Simulation summary

Crystal & Space group & System & Method & Remark & Result \\
\hline
cubic CsRbTe & F-43m & - & DFT (LDA) & - & average high-frequency dielectric constant 3.623; directionally averaged long-wavelength refractive index 1.903; double refraction (n$_{e}$ − n$_{o}$) 0.000 \\
monoclinic Au$_{2}$HgSSe$_{3}$Sn & Cm & - & DFT-HSE06 & - & calculated electronic band gap 0.24 eV \\
Yb on top of In$_{2}$AsP(001) & - & - & r2SCAN with HSE06 band edges & this method failed a lab check: a barrier's change between two contacts on one III–V crystal; this method failed a lab check: a barrier's change between two nitrides or other such compounds on Si or Ge & electron injection barrier -0.45 eV; hole injection barrier 1.20 eV \\
tetragonal Al$_{2}$GeSe & I-42d & (001)-plane biaxial strain: +3% & DFT-r2SCAN & - & min. optical phonon freq. at Γ (imag. as negative) 97.07 cm^-1; average high-frequency dielectric constant 9.431; directionally averaged long-wavelength refractive index 3.071 \\
cubic MnNb$_{6}$Rh & Pm-3 & - & DFT-r2SCAN & - & Bader partial charge averaged over Nb sites 0.40 e; Bader partial charge averaged over Mn sites -0.58 e; Bader partial charge averaged over Rh sites -1.81 e \\
Ba2Y(CO3)2F3 & Pbcn & - & DFT-r2SCAN & - & convex hull distance ΔE$_{hull}$ 0.0 meV per atom; cohesive energy 6.13 eV atom⁻¹; crystallographic density D$_{x}$ 4.62 g/cm3 \\
monoclinic O$_{18}$Sr$_{2}$Ta$_{4}$Ti$_{3}$ & P2$_{1}$/c & - & DFT-HSE06 & - & calculated minimum direct band gap 4.68 eV \\
Ti2GaSi & Amm2 & - & DFT-r2SCAN & - & Fermi-level density of states 0.51 per eV per atom \\
monoclinic C$_{16}$H$_{14}$N$_{4}$ & P2$_{1}$/c & - & r2SCAN+rVV10 & - & convex hull distance ΔE$_{hull}$ 264 meV per atom; cohesive energy 5.08 eV atom⁻¹; crystallographic density D$_{x}$ 1.38 g/cm3 \\
tetragonal AgPt$_{3}$Sn$_{4}$Y$_{2}$ & P-4m2 & - & DFT-r2SCAN & - & bulk modulus B$_{0}$ 112 GPa \\
monoclinic Cs$_{2}$Cu$_{3}$F$_{12}$Ti & P2$_{1}$/c & - & DFT-r2SCAN & - & B/G 1.65; longitudinal sound velocity 3.70 km s⁻¹; transverse sound velocity 2.14 km s⁻¹; Debye velocity 2.38 km s⁻¹; Debye temperature 282 K; minimum lattice thermal conductivity 0.71 W m⁻¹ K⁻¹ \\
monoclinic Se$_{6}$Tl$_{3}$U$_{2}$Y & C2/m & - & r2SCAN+rVV10 & - & net magnetization 0.00 μ_B/atom \\
Mg2SiO4 & Fd-3m & Li on Mg's site & r2SCAN with HSE06 band edges & further charges may be stable & unpaired-spin count for q = 0 1; unpaired-spin count for q = -1 0.00 \\
trigonal AgBaCuF$_{6}$ & P312 & - & r2SCAN shifted to the HSE06 gap & - & calculated absorption onset relative to the band gap 0.04 eV; optical absorption edge at 10 μm⁻¹ (direct transitions only) 1.53 eV; direct optical absorption coefficient α at λ = 589 nm 0.00 per μm \\
trigonal S$_{6}$V$_{5}$ & P-31c & - & DFT-r2SCAN & - & rms displacement of V along c at 298 K 0.068 Å; u$_{rms}$ of V perpendicular to c at 298 K 0.078 Å; rms displacement of S along c at 298 K 0.076 Å; u$_{rms}$ of S perpendicular to c at 298 K 0.071 Å \\
rhombohedral As$_{2}$Ba$_{4}$Pd & R-3m & - & r2SCAN+rVV10 & without scattering by electrons; metallic, and in good metals electrons carry most of the heat; the lattice part leaves out scattering by electrons, so may be too high & a-axis lattice thermal conductivity at 300 K (r2SCAN, phonon BTE) 1.09 W m⁻¹ K⁻¹; lattice thermal conductivity along the b axis at 300 K (BTE, r2SCAN) 1.09 W m⁻¹ K⁻¹; c-axis lattice thermal conductivity at 300 K from the Boltzmann transport equation with r2SCAN 1.01 W m⁻¹ K⁻¹; direction-averaged phonon thermal conductivity of the isotopically pure crystal at 300 K from the Boltzmann transport equation with r2SCAN 1.07 W m⁻¹ K⁻¹; lattice thermal conductivity along the most conductive direction at 300 K (BTE, r2SCAN) 1.09 W m⁻¹ K⁻¹ \\